| Compound | Space group | Theory | Unit cell volume [Å³] | Number of atoms in the cell |
|---|---|---|---|---|
| tetragonal MgCu₂ | I4/mmm | PBE | 86.50 | 6 |